Computed values

formula & space group & functional & result \\
\hline
Au$_2$MoO$_4$ & Fd-3m & r²SCAN & hole mass (harmonic mean over directions) 2.477 m_e \\
Bi$_2$MgO$_4$ & C2/m & r²SCAN & mean on site force constant (Bi) 237 N/m; mean on site force constant (Mg) 136 N/m; mean on site force constant (O) 149 N/m \\
Sr$_6$CuAg$_5$Zn$_6$ & P-62m & PET-OMat-S (machine-learned potential) & volume 25 Å³/atom \\
ordered TiGe$_{0.125}$Si$_{0.875}$ & P-1 & r²SCAN & elastic constant (C24) 0.1 GPa; elastic constant (C25) 0.1 GPa; elastic constant (C26) 20.3 GPa; elastic constant (C34) 0.1 GPa; elastic constant (C35) -0.1 GPa; elastic constant (C36) -16.2 GPa \\